FeRhIrGa in F-43m, no. 216 was studied in DFT-r2SCAN, where its magnetic moment per formula unit equals 4.61 μB.
Within DFT-HSE06, ZnGa2AsP2H3Se in Pm, no. 6 is found to have a total magnetic moment of 0.00 μB/formula unit.
Within DFT-r2SCAN, Mn3RuN in Pmmm, no. 47 is found to have a net magnetic moment of 0.00 μB per formula unit.
Within optB88-vdW+U, CrSnO2 in P63/mmc is found to have a total spin moment per formula unit of 3.00 μB.